compound  space group  theory  result
Bi2Sb4Se3Te6  Cm  PET-MAD-S 1.6+D3(BJ) (machine-learned potential)  cell volume 944.4 Å³; number of atoms in the cell 30; volume per atom 31.48 Å³
TlSe-type InTe  -  r²SCAN+rVV10  volume of the conventional unit cell (Z = 8) 512.8 Å³
BrCdHO  P6_3mc  DFT (r2SCAN)  conventional cell volume (8 atoms) 131.5 Å³; volume per atom 16.43 Å³
CCo3Sc  Pm-3m  LAK  cell volume 55.99 Å³; number of atoms in the cell 5; volume per atom 11.20 Å³
AuGeLa  P6_3mc  DFT (r2SCAN)  volume of the unit cell (6 atoms) 143.5 Å³; volume per atom 23.91 Å³
Mn2O6RuTi  P1  r²SCAN+U  conventional cell volume 109.2 Å³; number of formula units Z 1
I4SrV  P2/m  rev-vdW-DF2  unit cell volume (6 atoms) 225.8 Å³; volume per atom 37.64 Å³
Hf3FeCo2  P-3m1  MACE-MPA-0 (machine-learned potential)  conventional cell volume 186.8 Å³; number of atoms in the cell 12
CoMn5S8  F-43m  DFT (r2SCAN)  unit cell volume 1009 Å³; number of formula units Z 4; volume per atom 18.01 Å³
As3Ge4Os3  Im-3m  r²SCAN+rVV10  unit cell volume 655.6 Å³; number of atoms in the cell 40
La2RuTiO6  Fm-3m  DFT (LDA)  unit cell volume 466.7 Å³; number of atoms in the cell 40
Rh3Sb2Sr  C2/m  DFT (PBEsol)  unit-cell volume (36 atoms) 709.6 Å³; volume per atom 19.71 Å³
InPdTi6  Pm-3  PET-OMAD-S (machine-learned potential)  volume of the conventional unit cell 131.1 Å³; number of atoms in the cell 8; volume per atom 16.39 Å³
Pt3Ag2  C2/m  vdW-DF3-opt2  cell volume 158.6 Å³; number of atoms in the cell 10; volume per atom 15.86 Å³
S3SeZn4  P3m1  Stillinger-Weber (force field)  volume of the conventional unit cell 164.8 Å³; number of formula units Z 1
B3Cd4LuO10  Cm  r²SCAN0  unit cell volume (Z = 2) 416.5 Å³
AlBGa2N4  Pmm2  r²SCAN+D3(BJ)  unit cell volume 96.15 Å³; number of formula units Z 1
InS  C2/m  vdW-DF-cx  cell volume 181.5 Å³; number of formula units Z 4
AlGa3InSb5  R3m  r²SCAN+rVV10+SOC  unit cell volume (hexagonal axes) 894.6 Å³; number of formula units Z 3; volume per atom 29.82 Å³
Bi7NbO21Ti4  C2  r²SCAN+rVV10  volume of the unit cell 1692 Å³; number of atoms in the cell 132
Sc2SeTe2  R-3m  rev-vdW-DF2  cell volume V (hexagonal axes) 403.9 Å³; number of atoms in the cell 15; volume per atom 26.93 Å³
CdHgMgSe4Zn  Pm  optB88-vdW  volume of the unit cell 221.1 Å³; number of formula units Z 1
Al5N2Sb3  Imm2  DFT (r2SCAN)  cell volume (20 atoms) 393.0 Å³
Al12NiPt  P-1  PET-MAD-S 1.6 (machine-learned potential)  cell volume (14 atoms) 209.7 Å³
As3Cs4In4P  P1  MACE-MPA-0 (machine-learned potential)  unit cell volume (12 atoms) 431.2 Å³
Hg2S3Te2Zn3  R3m  MACE-MPA-0 (machine-learned potential)  cell volume V (hexagonal axes, 30 atoms) 794.2 Å³
CrB-type NbB  Cmcm  DFT (LDA)  cell volume V 88.54 Å³; number of atoms in the cell 8
Al2CoNi  Pm  PET-OMat-S (machine-learned potential)  unit-cell volume (Z = 2) 98.96 Å³; volume per atom 12.37 Å³
L12 GeNi3  -  DFT (PBEsol)  volume of the conventional unit cell 43.72 Å³; number of atoms in the cell 4
cubic Br3CsPb  Pm-3m  PET-OMat-S (machine-learned potential)  conventional cell volume 216.7 Å³; number of atoms in the cell 5; volume per atom 43.33 Å³
AcNaS2  I4_1/amd  r²SCAN+rVV10  unit cell volume (16 atoms) 435.8 Å³
YAsO3  R3m  DFT (LDA)  unit cell volume (hexagonal axes) 246.8 Å³; number of atoms in the cell 15